Simulation summary

We ran DFT (PBEsol) on VFe₂In (Fm-3m) (lattice fixed to that of VFe₂Al) and found that its magnetic moment is 0.0 μB per atom.

We ran r²SCAN+rVV10 on ThRhBi (F-43m) and found that its magnetic moment is 0.0 μB per atom.

We ran DFT (PBEsol) on HfNiGe (F-43m) (on the lattice of TiNiGe) and found that its magnetic moment is 0.0 μB per atom.

When Ca5Sb3H (I4/mcm) is calculated with HSE06 hybrid DFT, the magnetic moment is 0.0 μB per atom.

When Cs₂BeS₂ (Ibam) is calculated with HSEsol, the magnetic moment is 0.0 μB per atom.

We ran DFT (PBE) on molybdenum disulfide (F-43m) and found that its magnetic moment is 0.0 μB per atom.

We ran PBE0 on potassium hexafluoroantimonate (R-3) and found that its magnetic moment is 0.0 μB per atom.

When Cr3AlB2 (Pmm2) is calculated with r2SCAN meta-GGA, the magnetic moment is 0.0 μB per atom.

When Mn₃NiZnGa (P3m1) is calculated with r2SCAN meta-GGA, the magnetic moment is 2.0 μB per atom.

We ran DFT (PBEsol) on Ba2ErCu3 (P3m1) (remark: 4f moments left out) and found that its magnetic moment is 0.0 μB per atom.

When thorium nitride fluoride (R-3m) is calculated with optB86b-vdW, the magnetic moment is 0.0 μB per atom.

We ran HSE06 hybrid DFT on PbSb2O6-type strontium metaantimonate and found that its magnetic moment is 0.0 μB per atom.

When KYbIn₅ (P4/mmm) is calculated with r2SCAN meta-GGA, the magnetic moment is 0.0 μB per atom.

We ran r2SCAN meta-GGA on CsCdScSe₃ (Cmcm) and found that its magnetic moment is 0.0 μB per atom.

When Rb₈Sb₂O₉ (P-1) is calculated with r2SCAN meta-GGA, the magnetic moment is 0.0 μB per atom.

When CsCeO₂F (P4/mmm) is calculated with r²SCAN+rVV10, the magnetic moment is 0.0 μB per atom.

We ran r2SCAN meta-GGA on NaCaBO₃ (P-62m) and found that its magnetic moment is 0.0 μB per atom.

When CaNbF₇ (Imma) is calculated with HSE06 hybrid DFT, the magnetic moment is 0.0 μB per atom.

We ran r2SCAN meta-GGA on half-Heusler NbCoGe and found that its magnetic moment is 0.0 μB per atom.

We ran r2SCAN meta-GGA on Ca(N3)2 (Fddd) and found that its magnetic moment is 0.0 μB per atom.

We ran r²SCAN+U on FeCr(BO₃)₂ (R-3) and found that its magnetic moment is 0.2 μB per atom.

When ScTiPt₂In (P4₂/mnm) is calculated with r2SCAN meta-GGA, the magnetic moment is 0.0 μB per atom.

We ran HSE06+D3 on CuScSe₂ (P3m1) and found that its magnetic moment is 0.0 μB per atom.

We ran r²SCAN+U on CuNiMnO₄ (Imma) and found that its magnetic moment is 0.6 μB per atom.

When ZnMnSe₂ (R3m) is calculated with r2SCAN meta-GGA, the magnetic moment is 0.0 μB per atom.

We ran r2SCAN meta-GGA on BaOs₂O₆ (Amm2) and found that its magnetic moment is 0.0 μB per atom.

When Ho₂MgGe₂ (P4/mbm) is calculated with r2SCAN meta-GGA (remark: 4f moments left out), the magnetic moment is 0.0 μB per atom.

We ran r²SCAN+rVV10 on CrZr3O9 (P-3) and found that its magnetic moment is 0.0 μB per atom.

We ran r2SCAN meta-GGA on KCa₄(BO₃)₃ (Ama2) and found that its magnetic moment is 0.0 μB per atom.

We ran r²SCAN+rVV10 on NaLi₃Ta₄O₁₂ (Im-3) and found that its magnetic moment is 0.0 μB per atom.

We ran r2SCAN meta-GGA on lanthanum sulfide bromide (P-62m) and found that its magnetic moment is 0.0 μB per atom.

When Mn₃CSb (R-3m) is calculated with r2SCAN meta-GGA, the magnetic moment is 0.0 μB per atom.